[HSE06 + SOC] C₆H₆N₄O₃Pb (P1̄, No. 2), conduction electrons (remark: The electrons are so heavy that they may hop rather than move in bands, which the calculation assumes): Seebeck coefficient at 900 K and a carrier concentration of 1e+18 cm⁻³ = -761 uV/K, Seebeck coefficient at 900 K and a carrier concentration of 1e+19 cm⁻³ = -562 uV/K, Seebeck coefficient at 900 K and a carrier concentration of 1e+20 cm⁻³ = -363 uV/K, Seebeck coefficient at 900 K and a carrier concentration of 1e+21 cm⁻³ = -151 uV/K
[r2SCAN + SOC] Sr4Ti3O10 (I4/mmm), holes: Seebeck coefficient at 900 K and a carrier concentration of 1e+18 cm⁻³ = 838 uV/K, Seebeck coefficient at 900 K and a carrier concentration of 1e+19 cm⁻³ = 640 uV/K, Seebeck coefficient at 900 K and a carrier concentration of 1e+20 cm⁻³ = 442 uV/K, Seebeck coefficient at 900 K and a carrier concentration of 1e+21 cm⁻³ = 245 uV/K
[r2SCAN + SOC] Ba₃In₂P₄ (C2/c, No. 15), conduction electrons: Seebeck coefficient at 900 K and a carrier concentration of 1e+18 cm⁻³ = -737 uV/K, Seebeck coefficient at 900 K and a carrier concentration of 1e+19 cm⁻³ = -539 uV/K, Seebeck coefficient at 900 K and a carrier concentration of 1e+20 cm⁻³ = -342 uV/K, Seebeck coefficient at 900 K and a carrier concentration of 1e+21 cm⁻³ = -152 uV/K
[HSE06 + SOC] GaGeAsS (P3m1, No. 156), conduction electrons: Seebeck coefficient at 900 K and a carrier concentration of 1e+18 cm⁻³ = -691 uV/K, Seebeck coefficient at 900 K and a carrier concentration of 1e+19 cm⁻³ = -493 uV/K, Seebeck coefficient at 900 K and a carrier concentration of 1e+20 cm⁻³ = -300 uV/K, Seebeck coefficient at 900 K and a carrier concentration of 1e+21 cm⁻³ = -129 uV/K
[HSE06 + SOC] (H₃O)₂ZrF₆ (C2/c, No. 15), hole carriers (remark: The holes are so heavy that they may hop rather than move in bands, which the calculation assumes): Seebeck coefficient at 900 K and a carrier concentration of 1e+18 cm⁻³ = 890 uV/K, Seebeck coefficient at 900 K and a carrier concentration of 1e+19 cm⁻³ = 692 uV/K, Seebeck coefficient at 900 K and a carrier concentration of 1e+20 cm⁻³ = 494 uV/K, Seebeck coefficient at 900 K and a carrier concentration of 1e+21 cm⁻³ = 294 uV/K
[r2SCAN + SOC] La3YS6 (R-3), holes: Seebeck coefficient at 900 K and a carrier concentration of 1e+18 cm⁻³ = 782 uV/K, Seebeck coefficient at 900 K and a carrier concentration of 1e+19 cm⁻³ = 584 uV/K, Seebeck coefficient at 900 K and a carrier concentration of 1e+20 cm⁻³ = 386 uV/K, Seebeck coefficient at 900 K and a carrier concentration of 1e+21 cm⁻³ = 194 uV/K
[HSE06 + SOC] NaZnF₃ (Pnma, No. 62), hole carriers: Seebeck coefficient at 900 K and a carrier concentration of 1e+18 cm⁻³ = 834 uV/K, Seebeck coefficient at 900 K and a carrier concentration of 1e+19 cm⁻³ = 636 uV/K, Seebeck coefficient at 900 K and a carrier concentration of 1e+20 cm⁻³ = 437 uV/K, Seebeck coefficient at 900 K and a carrier concentration of 1e+21 cm⁻³ = 239 uV/K
[HSE06 + SOC] HfO₂ (P4₂/nmc, No. 137), hole carriers: Seebeck coefficient at 900 K and a carrier concentration of 1e+18 cm⁻³ = 907 uV/K, Seebeck coefficient at 900 K and a carrier concentration of 1e+19 cm⁻³ = 708 uV/K, Seebeck coefficient at 900 K and a carrier concentration of 1e+20 cm⁻³ = 510 uV/K, Seebeck coefficient at 900 K and a carrier concentration of 1e+21 cm⁻³ = 314 uV/K